crystal, space group, functional, remark, result
Rb5PCl2, P4/mmm, PET-MAD-S 1.6+D3(BJ) (machine-learned potential), -, unit-cell volume 356.9 Å³; number of formula units Z 1
Ta2Si, P4/nmm, LDA, -, unit-cell volume 95.93 Å³; number of atoms in the cell 6
cubic AlLiK2F6, -, optPBE-vdW, -, unit-cell volume (40 atoms) 498.4 Å³; volume per atom 12.46 Å³
In6NSbP2As2, Cm, PBEsol, -, unit-cell volume (Z = 2) 616.3 Å³
Zn2CdPbSe4, I-4, HSE06, -, unit-cell volume (16 atoms) 450.3 Å³
NiLiO6I, P312, PET-MAD-S 1.6 (machine-learned potential), -, unit-cell volume (9 atoms) 97.89 Å³
InY3N4, P63/mmc, r2SCAN, -, unit-cell volume (Z = 2) 230.6 Å³; volume per atom 14.41 Å³
Co4WV3Ge4, Pm, N12, -, unit-cell volume 150.9 Å³; number of formula units Z 1
ScHf2B6, P6/mmm, r2SCAN, -, unit-cell volume (Z = 1) 89.19 Å³
Ni5GeP, P4/mmm, r2SCAN, -, unit-cell volume (7 atoms) 78.82 Å³
MnSe, Cmc21, PET-OMat-S (machine-learned potential), doubtful, unit-cell volume (Z = 4) 209.2 Å³; volume per atom 26.15 Å³
IrHfSi2, Pmn21, AM05, -, unit-cell volume 118.9 Å³; number of formula units Z 2; volume per atom 14.86 Å³